Compound & Functional & Heat of formation [eV/atom] \\
\hline
MgZn2-type HfAl$_{2}$ & BLYP & -0.40 \\